Computed values

Crystal	Space group	Method	Result
Zr4CuGe	P4/mcc, no. 124	r²SCAN	modulus of the copper nuclear quadrupole coupling e²Qq/h 17.1 MHz; highest Cu NQR frequency 8.56 MHz; principal EFG component Vzz at the Ge site 13.7 ×10²¹ V/m²; asymmetry parameter η of the Ge EFG tensor 0.00; modulus of the germanium nuclear quadrupole coupling e²Qq/h 64.7 MHz; highest Ge NQR frequency 10.8 MHz
Mg2TiPd8	C2/m, no. 12	r²SCAN	modulus of the titanium nuclear quadrupole coupling e²Qq/h 5.69 MHz; highest Ti NQR frequency 1.21 MHz
SmPd2Ge	Pnma, no. 62	r²SCAN	modulus of the germanium nuclear quadrupole coupling e²Qq/h 24.0 MHz; highest Ge NQR frequency 3.74 MHz
Ra2AcTaO6	C2/m, no. 12	r²SCAN	modulus of the tantalum nuclear quadrupole coupling e²Qq/h 98.6 MHz; highest Ta NQR frequency 19.8 MHz
LaCo2SnN	Cmcm	r²SCAN	modulus of the cobalt nuclear quadrupole coupling e²Qq/h 52.6 MHz; highest Co NQR frequency 11.3 MHz; principal EFG component Vzz at the Sn site -5.12 ×10²¹ V/m²; asymmetry parameter η of the Sn EFG tensor 0.89; principal EFG component Vzz at the N site -1.72 ×10²¹ V/m²; asymmetry parameter η of the N EFG tensor 0.18
Ga3I2Br	Cmcm, no. 63	r²SCAN+rVV10	modulus of the bromine nuclear quadrupole coupling e²Qq/h 209 MHz; highest Br NQR frequency 104 MHz
Tl2PdI2Br2	Pmm2, no. 25	r²SCAN+rVV10	modulus of the bromine nuclear quadrupole coupling e²Qq/h 211 MHz; highest Br NQR frequency 106 MHz
RbLuPo2	R-3m, no. 166	r²SCAN+rVV10	modulus of the lutetium nuclear quadrupole coupling e²Qq/h 26.3 MHz; highest Lu NQR frequency 5.63 MHz; principal EFG component Vzz at the Po site -1.93 ×10²¹ V/m²; asymmetry parameter η of the Po EFG tensor 0.00
LaNi2Zn	R-3m, no. 166	r²SCAN	modulus of the nickel nuclear quadrupole coupling e²Qq/h 22.7 MHz; highest Ni NQR frequency 11.4 MHz; principal EFG component Vzz at the Zn site 9.44 ×10²¹ V/m²; asymmetry parameter η of the Zn EFG tensor 0.00; modulus of the zinc nuclear quadrupole coupling e²Qq/h 27.8 MHz; highest Zn NQR frequency 8.35 MHz
Ru2GaAl	P4/mmm, no. 123	r²SCAN	modulus of the gallium nuclear quadrupole coupling e²Qq/h 4.12 MHz; highest Ga NQR frequency 2.06 MHz; principal EFG component Vzz at the Al site -0.37 ×10²¹ V/m²; asymmetry parameter η of the Al EFG tensor 0.00; modulus of the aluminum nuclear quadrupole coupling e²Qq/h 1.32 MHz; highest Al NQR frequency 0.396 MHz
NbNi3Ga2	P4/mmm	r²SCAN	modulus of the gallium nuclear quadrupole coupling e²Qq/h 1.95 MHz; highest Ga NQR frequency 0.975 MHz
Sr2PdScO6	P2_1/c, no. 14	r²SCAN	modulus of the scandium nuclear quadrupole coupling e²Qq/h 1.21 MHz; highest Sc NQR frequency 0.253 MHz
Ce2EuS2F4	I4/mmm, no. 139	r²SCAN	modulus of the sulfur nuclear quadrupole coupling e²Qq/h 4.01 MHz; highest S NQR frequency 2.01 MHz; principal EFG component Vzz at the F site -1.80 ×10²¹ V/m²; asymmetry parameter η of the F EFG tensor 0.25
SrCaMn(PO4)2	P-1, no. 2	r²SCAN+U	modulus of the calcium nuclear quadrupole coupling e²Qq/h 2.10 MHz; highest Ca NQR frequency 0.410 MHz; principal EFG component Vzz at the Mn site -5.12 ×10²¹ V/m²; asymmetry parameter η of the Mn EFG tensor 0.73; modulus of the manganese nuclear quadrupole coupling e²Qq/h 40.8 MHz; highest Mn NQR frequency 11.3 MHz
Ni3VSe3S	R3m, no. 160	r²SCAN	modulus of the sulfur nuclear quadrupole coupling e²Qq/h 8.68 MHz; highest S NQR frequency 4.34 MHz
Mg4IrCu	I422	r²SCAN	modulus of the copper nuclear quadrupole coupling e²Qq/h 59.1 MHz; highest Cu NQR frequency 29.6 MHz